Computed values

Meep, on r²SCAN predicts that rhombohedral Ga4Rh5Fe (R-3m) (gap: HSE06, wavelength: 365, period: 100, width: 30, height: 150) has a wire-grid PER at 365 nm of 31.1 dB and a transmittance of the wire-grid polariser at a wavelength of 365 nm of 66 %.

Meep, on r²SCAN gives orthorhombic SnPd4Sb3 (Imm2) a wire-grid PER at 365 nm of 21.7 dB and a transmittance of the wire-grid polariser at a wavelength of 365 nm of 64 %.

Meep, on r²SCAN gives face-centered cubic iridium a wire-grid PER at 365 nm of 32.9 dB and a transmittance of the wire-grid polariser at a wavelength of 365 nm of 75 %.